Computed values

Compound & Symmetry & System & measured & Method & Result \\
\hline
Gd1.25La0.75Sn2O7 & Fd-3m & random alloy & - & r2SCAN & density 7.31 g/cm³; volume above Vegard's law 0.0 % \\
LaThN & P4/nmm & - & - & r2SCAN+rVV10 & density 9.14 g/cm³; cohesive energy 6.25 eV/atom \\
L12 Ni3Si & - & - & density = 7.9 g/cm³ (cubic) & r2SCAN & density 8.15 g/cm³; energy above competing phases -19 meV/atom; cohesive energy 5.09 eV/atom; states at Fermi level 0.51 per eV per atom \\
AgPN2 & I-42d & - & - & r2SCAN & density 6.28 g/cm³; energy above competing phases 114 meV/atom; cohesive energy 4.13 eV/atom \\
Li4HfS4 & Pnma & - & - & r2SCAN & density 3.09 g/cm³; energy above competing phases 91 meV/atom; cohesive energy 4.29 eV/atom \\
Mn2Ru3Sn & P-3m1 & - & - & r2SCAN & density 10.16 g/cm³; energy above competing phases 33 meV/atom; cohesive energy 4.92 eV/atom; states at Fermi level 0.70 per eV per atom \\
a-Si-Mg-O (cation ratio Si:Mg = 92:8) & - & - & - & a learned potential & density 2.236 g/cm³; number density 67.197 atoms/nm³; mean coordination of the cations 4.031 \\
TaCu3Po4 & P-43m & - & - & r2SCAN+rVV10 & density 9.10 g/cm³; energy above competing phases 10 meV/atom; cohesive energy 3.83 eV/atom \\
Cu2HfRuS5 & C2 & - & - & r2SCAN+rVV10 & density 5.89 g/cm³; energy above competing phases 131 meV/atom; cohesive energy 4.91 eV/atom; states at Fermi level 0.50 per eV per atom \\
monoclinic Ga2O3 & - & - & density = 5.88 g/cm³ (beta), cohesive energy = 4.9031 eV per atom (β, monoclinic, 0 K) & r2SCAN+rVV10 & density 5.98 g/cm³; cohesive energy 5.07 eV/atom \\
Mg3Sb2As4 & C2/m & - & - & r2SCAN+rVV10 & density 4.73 g/cm³; energy above competing phases 152 meV/atom; cohesive energy 2.88 eV/atom \\
ordered Hf0.5Zr0.5C & R-3m & - & - & r2SCAN & density 9.54 g/cm³; energy above competing phases 2 meV/atom; cohesive energy 7.86 eV/atom; states at Fermi level 0.12 per eV per atom \\
MnTiO4 & Cmmm & - & - & r2SCAN+U & density 4.68 g/cm³; energy above competing phases 13 meV/atom \\
Sc2OSe2 & C2/m & - & - & r2SCAN & density 4.32 g/cm³; energy above competing phases 44 meV/atom; cohesive energy 5.75 eV/atom \\
Sc2Ni3PtSi4 & P-4m2 & - & - & r2SCAN & density 6.72 g/cm³ \\
Au8In3Sn & R3m & - & - & r2SCAN & density 13.65 g/cm³; mean distance to the nearest neighbour 2.862 Å; lattice constant a 5.599 Å; lattice constant c 27.41 Å; mean distance from the Au site to its 6 nearest neighbours 2.799 Å \\